Calculated properties

Task: estimate the PBEsol result for Mg2ZnBN3 (P63/mmc).
Answer: unit cell volume (14 atoms) 169.0 Å³

Q: What does optPBE-vdW give for orthorhombic LuAu<sub>3</sub> (Pmmn)?
A: The unit cell volume is 158.2 Å³ and the number of formula units Z is 2.